C7H5Br2NO2 in No. 2 | rVV10 | conventional cell volume: 406.9 Å³ | number of atoms in the cell: 34
Ti6BTe2 in P-62m | DFT-r2SCAN | volume of the unit cell: 149.6 Å³ | number of atoms in the cell: 9 | volume per atom: 16.62 Å³
SrPb2O2F2 in No. 12 | r²SCAN+rVV10 | unit-cell volume: 265.5 Å³ | number of formula units Z: 2
BeZn4S4Te in No. 160 | HSEsol | conventional cell volume (hexagonal axes): 595.7 Å³ | number of atoms in the cell: 30
L10 CoPd | PET-OMat-S (machine-learned potential) | volume of the unit cell: 26.62 Å³ | number of formula units Z: 1 | volume per atom: 13.31 Å³
RuPt2NiAl4 in No. 47 | DFT-PBEsol | cell volume V: 106.6 Å³ | number of formula units Z: 1
CdZnS2 in P-4m2 | DFT-PBE | unit cell volume: 91.92 Å³ | number of formula units Z: 1
La4GeAsSe2 in Cmmm | DFT-PBEsol | unit cell volume: 450.1 Å³ | number of formula units Z: 2 | volume per atom: 28.13 Å³
NdPO4 in P21/c | HSE06+D3 | cell volume (Z = 4): 287.5 Å³
Ni6In5Sn in No. 155 | MACE-MPA-0 (machine-learned potential) | conventional cell volume (hexagonal axes, Z = 3): 647.7 Å³ | volume per atom: 17.99 Å³
TlZnInCl6 in No. 149 | optB88-vdW | unit-cell volume: 253.5 Å³ | number of formula units Z: 1 | volume per atom: 28.16 Å³
CaNiSnGe2 in No. 107 | DFT-PBEsol | conventional cell volume: 196.8 Å³ | number of atoms in the cell: 10 | volume per atom: 19.68 Å³
Ti3Co2NiCuIn in No. 25 | DFT-r2SCAN | volume of the unit cell: 112.0 Å³ | number of atoms in the cell: 8
CuNiAl in No. 156 | DFT-HSE06 | volume of the unit cell: 75.45 Å³ | number of atoms in the cell: 6 | volume per atom: 12.57 Å³
TaAlPt4 in No. 216 | MACE-MPA-0 (machine-learned potential) | volume of the unit cell (24 atoms): 395.3 Å³
ScPt2Co in No. 123 | vdW-DF2 | volume of the unit cell: 65.91 Å³ | number of formula units Z: 1